DFT results

formula; functional; interfacial work of separation [J/m²]; shortest film–substrate distance [Å]; potential step due to the interface dipole [eV]
Al2O3 (01-12) [R-3c]/SrMoO4 (101) [I4_1/a] interface; r2SCAN+rVV10; 1.02; 1.92; 2.48